First-principles data

At the r2SCAN+rVV10 level, Li5Ga4 intermetallic (P-3m1) shows a unit cell volume (9 atoms) of 131.7 Å³.